rhombohedral Zr<sub>2</sub>CoZn<sub>3</sub> in R-3m | DFT (r2SCAN) | colour parameter L*: 78 | a* coordinate in CIELAB color space: 2 | color parameter b*: 6 | C* value in CIELAB color space: 6
trigonal CoPd<sub>3</sub>Al<sub>6</sub> in P3m1 | DFT (r2SCAN) | colour parameter L*: 74 | a* coordinate in CIELAB color space: -1 | color parameter b*: 3 | C* value in CIELAB color space: 4
hexagonal Ca<sub>3</sub>AgAl<sub>3</sub>Ge<sub>2</sub> in P-62m | DFT (r2SCAN) | colour parameter L*: 81 | a* coordinate in CIELAB color space: -4 | color parameter b*: 4 | C* value in CIELAB color space: 6
hexagonal In<sub>3</sub>Te in P6<sub>3</sub>/mmc | r2SCAN+rVV10 | colour parameter L*: 86 | a* coordinate in CIELAB color space: 0.00 | color parameter b*: 0.00 | C* value in CIELAB color space: 0.00
monoclinic RhPd<sub>2</sub>Sn<sub>4</sub> in C2/m | DFT (r2SCAN) | colour parameter L*: 79 | a* coordinate in CIELAB color space: 4 | color parameter b*: 1 | C* value in CIELAB color space: 4
tetragonal NbMoPt<sub>14</sub> in P4/mmm | DFT (r2SCAN) | colour parameter L*: 87 | a* coordinate in CIELAB color space: 0.00 | color parameter b*: 2 | C* value in CIELAB color space: 2
tetragonal Ti<sub>2</sub>V<sub>2</sub>Ni in I4/mmm | DFT (r2SCAN) | colour parameter L*: 79 | a* coordinate in CIELAB color space: 2 | color parameter b*: 5 | C* value in CIELAB color space: 5
monoclinic Sr<sub>2</sub>Pd<sub>2</sub>Zn<sub>3</sub> in C2/m | DFT (r2SCAN) | colour parameter L*: 81 | a* coordinate in CIELAB color space: 0.00 | color parameter b*: 16 | C* value in CIELAB color space: 16